MnPt4Ni5 (P4/m) was studied in PBEsol, where its conventional cell volume (Z = 1) equals 125.6 Å³ and its volume per atom equals 12.56 Å³.
Within SevenNet-l3i5 (machine-learned potential), tetragonal Y<sub>2</sub>AgCuCl<sub>8</sub> (P-4) is found to have a conventional cell volume of 355.0 Å³ and a number of formula units Z of 1.
Within r2SCAN, tetragonal IrPtSn<sub>4</sub> (P4/mmm) is found to have a conventional cell volume (6 atoms) of 131.7 Å³ and a volume per atom of 21.95 Å³.
Within PBEsol, orthorhombic Pb<sub>5</sub>Ge<sub>2</sub>Sn<sub>3</sub> (Imm2) is found to have a conventional cell volume of 707.4 Å³ and a number of atoms in the cell of 20.